First-principles data

crystal	space group	system	method	result
C14H12BF2NO2	#9	-	hybrid DFT (HSE06)	computed E_gap 2.93 eV
Co3Ga2Ge	#65	(100) surface	DFT (r2SCAN)	workfunction 4.68 eV